Calculated properties

DFT (r2SCAN) run on HfTa4Ir5 in P4/mmm finished: unit cell volume = 160.8 Å³, number of formula units Z = 1
DFT (r2SCAN) run on LaYAl2 in P2_1/m finished: unit cell volume = 220.5 Å³, number of atoms in the cell = 8, volume per atom = 27.56 Å³
DFT (PBEsol) run on tetragonal PbTiO3 in P4mm finished: unit cell volume = 62.92 Å³, number of atoms in the cell = 5
DFT (PBEsol) run on LuZn4 in I4/mmm finished: unit cell volume = 162.5 Å³, number of atoms in the cell = 10
TM run on WAg12 in Im-3 finished: unit cell volume = 451.6 Å³, number of atoms in the cell = 26, volume per atom = 17.37 Å³
DFT (PBEsol) run on TbY2AuZn2 in P-3m1 finished: unit cell volume = 132.4 Å³, number of atoms in the cell = 6
r²SCANh run on Li5Cu3Se4 in P-43m finished: unit cell volume (12 atoms) = 199.7 Å³, volume per atom = 16.64 Å³
DFT (PBEsol) run on CaAuBi in F-43m finished: unit cell volume = 322.0 Å³, number of formula units Z = 4
DFT (r2SCAN) run on Hf2RhCu3Al2 in P3m1 finished: unit cell volume = 123.1 Å³, number of atoms in the cell = 8
DFT (r2SCAN) run on Zn2ScSbO6 in R3 finished: unit cell volume (hexagonal axes) = 332.7 Å³, number of formula units Z = 3
N12 run on CaPdAlSi2 in I-4m2 finished: unit cell volume = 167.5 Å³, number of formula units Z = 2
PET-OMAD-S (machine-learned potential) run on In2Al2PAs3 in P-4m2 finished: unit cell volume (8 atoms) = 198.1 Å³